DFT results

Task: estimate the r2SCAN result for the Se 3d core level of K2Ni2Se5 [C2/c] (reference: 2H-NbSe2, in space group 194).
Answer: binding energy from the Fermi level 52.96 eV, binding energy shift -0.14 eV, initial state part of the shift 0.21 eV and screening part of the shift -0.35 eV

Q: What does r2SCAN give for the Ge 3d core level of Y3Rh4Ge13 [Pm-3n] (reference: germanium, in space group 227)?
A: The binding energy from the Fermi level is 29.03 eV, the binding energy shift is -0.33 eV, the initial state part of the shift is 0.07 eV and the screening part of the shift is -0.40 eV.

Task: estimate the r2SCAN result for the Ge 3d core level of tungsten digermanide (WGe2) [I4/mmm] (reference: germanium, in space group 227).
Answer: binding energy from the Fermi level 29.22 eV, binding energy shift -0.14 eV, initial state part of the shift 0.14 eV and screening part of the shift -0.28 eV

Q: What does r2SCAN give for the Al 2p core level of L12 titanium trialuminide [Pm-3m] (reference: aluminium, in space group 225)?
A: The binding energy from the Fermi level is 72.57 eV, the binding energy shift is -0.13 eV, the initial state part of the shift is -0.28 eV and the screening part of the shift is 0.16 eV.